| compound | space group | method | CIE 1976 lightness | CIE a* | color parameter b* | chroma (C*ab) |
|---|---|---|---|---|---|---|
| LaMg5Ir2 | Immm, no. 71 | DFT (r2SCAN) | 80 | 0.00 | 6 | 6 |
| ThFe2Ge2 | I4/mmm, no. 139 | DFT (r2SCAN) | 75 | 2 | 5 | 5 |